Calculated properties

Calculations on lithium nickel aluminum oxide (LiNi3AlO5) (No. 8) with r²SCAN+U yield a unit-cell volume of 173.6 Å³, a number of formula units Z of 2 and a volume per atom of 8.680 Å³.
Calculations on ScZnNiIn intermetallic (No. 216) with MACE-MPA-0 (machine-learned potential) yield a unit-cell volume (16 atoms) of 266.5 Å³ and a volume per atom of 16.66 Å³.
With r²SCAN+rVV10, we obtain for Y2IrGa3 (Cm) a unit-cell volume (Z = 2) of 233.9 Å³.
Calculations on potassium sodium plutonium oxide (KNa2PuO5) (No. 71) with r²SCAN+U yield a unit-cell volume (18 atoms) of 275.0 Å³ and a volume per atom of 15.28 Å³.
With r²SCAN, we obtain for FeNi9Pd2 intermetallic (No. 123) a unit-cell volume of 137.6 Å³ and a number of atoms in the cell of 12.
With BEEF-vdW, we obtain for TaTiN2 (Cmc21) a unit-cell volume of 166.9 Å³, a number of formula units Z of 4 and a volume per atom of 10.43 Å³.
Calculations on cubic perovskite lanthanum aluminate with revM06 yield a unit-cell volume (5 atoms) of 54.30 Å³.
Calculations on Cs2Na2OAt2 (No. 139) with PBE0 yield a unit-cell volume (Z = 2) of 527.2 Å³.
With r²SCAN+rVV10, we obtain for FeBSe3 (No. 12) a unit-cell volume of 728.8 Å³, a number of formula units Z of 8 and a volume per atom of 18.22 Å³.
Calculations on Ba2AuSbTe4 (No. 47) with PBEsol yield a unit-cell volume (8 atoms) of 280.0 Å³.
Calculations on mercury cadmium selenide (HgCd2Se3) (No. 9) with PBEsol yield a unit-cell volume (24 atoms) of 680.8 Å³.
With r²SCAN, we obtain for tantalum pentoxide (No. 139) a unit-cell volume (14 atoms) of 264.5 Å³ and a volume per atom of 18.89 Å³.
With r²SCAN, we obtain for 2H-calcium digermanide a unit-cell volume of 140.9 Å³ and a number of formula units Z of 2.
With r²SCAN, we obtain for LiCu3SSe (No. 156) a unit-cell volume of 123.3 Å³ and a number of atoms in the cell of 6.
With r²SCAN+rVV10, we obtain for SrNiH6 (R-3m) a unit-cell volume (hexagonal axes, Z = 3) of 220.5 Å³ and a volume per atom of 9.186 Å³.
Calculations on SbPO4 (Cmcm) with PBEsol yield a unit-cell volume (24 atoms) of 326.2 Å³.
With r²SCAN, we obtain for CaB2C2 (No. 140) a unit-cell volume of 211.2 Å³, a number of formula units Z of 4 and a volume per atom of 10.56 Å³.
Calculations on Zr4C3N (No. 166) with PBE yield a unit-cell volume (hexagonal axes) of 308.7 Å³, a number of atoms in the cell of 24 and a volume per atom of 12.86 Å³.
Calculations on MgScCu2Ga2 intermetallic (No. 164) with BEEF-vdW yield a unit-cell volume of 99.94 Å³, a number of formula units Z of 1 and a volume per atom of 16.66 Å³.
With r²SCAN, we obtain for CdMn2Te4 (Imma) a unit-cell volume (28 atoms) of 828.0 Å³.
With r²SCAN, we obtain for cesium potassium sodium telluride (CsKNa2Te2) (No. 119) a unit-cell volume of 1825 Å³ and a number of formula units Z of 8.
Calculations on NaBaBO3 (C2/m) with vdW-DF3-opt2 yield a unit-cell volume of 321.7 Å³, a number of atoms in the cell of 24 and a volume per atom of 13.41 Å³.
With PBEsol, we obtain for Ti6Co5Ir intermetallic (No. 71) a unit-cell volume of 314.7 Å³ and a number of formula units Z of 2.
With HSE06, we obtain for monoclinic strontium metaniobate a unit-cell volume of 475.9 Å³, a number of atoms in the cell of 36 and a volume per atom of 13.22 Å³.
Calculations on pseudo-hollandite TlCr5Se8 with vdW-DF3-opt2 yield a unit-cell volume (28 atoms) of 567.6 Å³ and a volume per atom of 20.27 Å³.
With MACE-MPA-0 (machine-learned potential), we obtain for Au2SiP2 (No. 63) a unit-cell volume of 398.0 Å³, a number of atoms in the cell of 20 and a volume per atom of 19.90 Å³.
Calculations on cubic strontium titanate with PBE+SOC yield a unit-cell volume of 61.08 Å³, a number of atoms in the cell of 5 and a volume per atom of 12.22 Å³.
Calculations on ZrMnCo3Cu intermetallic (No. 160) with r²SCAN (remark: doubtful) yield a unit-cell volume (hexagonal axes) of 238.0 Å³ and a number of formula units Z of 3.
With r²SCAN+rVV10, we obtain for aluminum molybdenum chloride (AlMoCl6) (No. 13) a unit-cell volume (Z = 2) of 362.7 Å³.
Calculations on Al3NAs2 (No. 156) with SG4 yield a unit-cell volume of 218.5 Å³, a number of atoms in the cell of 12 and a volume per atom of 18.21 Å³.
With r²SCAN+rVV10, we obtain for Y2BiSbO8 (No. 65) a unit-cell volume of 329.4 Å³, a number of atoms in the cell of 24 and a volume per atom of 13.73 Å³.
Calculations on MgCuPdZn intermetallic (No. 216) with r²SCAN yield a unit-cell volume (16 atoms) of 227.6 Å³ and a volume per atom of 14.22 Å³.